First-principles data

Within r²SCAN+rVV10 with HSE06 band edges, a Sn-for-In substitution in Cu2InAlTe4 (space group I-42m, no. 121) is found to have a luminescence band width at 300 K for capture of a hole by the defect with charge 0 of 0.21 eV.